{"compound": "NiScF5", "space_group": "No. 15", "method": "r²SCAN+U", "phonon cut-off frequency ν_max [1/cm]": 711, "zone-center wavenumber ν_LO of the highest longitudinal mode [1/cm]": 711, "average phonon frequency [1/cm]": 287, "θ_D (from mean phonon frequency) [K]": 551, "width of the largest phonon bandgap [1/cm]": 0, "zero-point energy [meV/atom]": 53.4}
{"compound": "NiCoFeO4", "space_group": "Imma", "method": "r²SCAN+U", "phonon cut-off frequency ν_max [1/cm]": 721, "zone-center wavenumber ν_LO of the highest longitudinal mode [1/cm]": 721, "average phonon frequency [1/cm]": 395, "θ_D (from mean phonon frequency) [K]": 757, "width of the largest phonon bandgap [1/cm]": 0, "zero-point energy [meV/atom]": 73.4}
{"compound": "Sr2Bi2O2Te3", "space_group": "C2/m", "method": "r²SCAN+rVV10", "phonon cut-off frequency ν_max [1/cm]": 532, "zone-center wavenumber ν_LO of the highest longitudinal mode [1/cm]": 532, "average phonon frequency [1/cm]": 153, "θ_D (from mean phonon frequency) [K]": 294, "width of the largest phonon bandgap [1/cm]": 117, "zero-point energy [meV/atom]": 28.5}
{"compound": "AlSb", "space_group": "No. 136", "method": "r²SCAN+rVV10", "phonon cut-off frequency ν_max [1/cm]": 352, "zone-center wavenumber ν_LO of the highest longitudinal mode [1/cm]": 349, "average phonon frequency [1/cm]": 195, "θ_D (from mean phonon frequency) [K]": 374, "width of the largest phonon bandgap [1/cm]": 83, "zero-point energy [meV/atom]": 36.3, "experimental value": "AlSb (F-43m): Debye temperature 292 K; AlSb (zincblende, F-43m): zone-centre LO phonon 340 cm⁻¹"}
{"compound": "SnNb3(PO4)6", "space_group": "R3", "method": "r2SCAN meta-GGA", "remark": "has imaginary modes; may be too low, without LO-TO splitting", "phonon cut-off frequency ν_max [1/cm]": 1244}
{"compound": "Ba2YIrO6", "space_group": "No. 225", "method": "r2SCAN meta-GGA", "remark": "may be too low, without LO-TO splitting", "phonon cut-off frequency ν_max [1/cm]": 779}
{"compound": "Na2Te2O7", "space_group": "No. 74", "method": "r2SCAN meta-GGA", "phonon cut-off frequency ν_max [1/cm]": 850, "average phonon frequency [1/cm]": 362, "θ_D (from mean phonon frequency) [K]": 695, "width of the largest phonon bandgap [1/cm]": 89, "zero-point energy [meV/atom]": 67.4, "isochoric specific heat capacity (298 K) [J/(g K)]": 0.505}
{"compound": "Bi4SnS7", "space_group": "No. 164", "method": "r²SCAN+rVV10", "phonon cut-off frequency ν_max [1/cm]": 266, "average phonon frequency [1/cm]": 143, "θ_D (from mean phonon frequency) [K]": 274, "width of the largest phonon bandgap [1/cm]": 0, "zero-point energy [meV/atom]": 26.6, "isochoric specific heat capacity (298 K) [J/(g K)]": 0.242}